First-principles data

We ran a learned potential, on a structure that it relaxed and DFT didn't on Al3Ni in Pnma (partner: Mg(0001)) and found that its adhesion work with the magnesium (0001) surface predicted by a machine-learned interatomic potential on its own optimized geometry, without DFT optimization is 1.53 J/m², its wetting ratio Wad/2γ with Mg(0001) (ML potential at its own optimized geometry, not DFT-optimized) is 1.19 and its specific interfacial energy with the (0001) face of magnesium from an ML force field (geometry optimised by the force field rather than DFT) is 0.68 J/m².